[PBEsol] Au2Al2S2TeSe (P1): unit cell volume = 185.9 Å³, number of formula units Z = 1, volume per atom = 23.24 Å³
[MACE-MPA-0 (machine-learned potential)] Cs2InCrI6 (Fm-3m) (remark: not the ground state): unit cell volume (40 atoms) = 1780 Å³, volume per atom = 44.51 Å³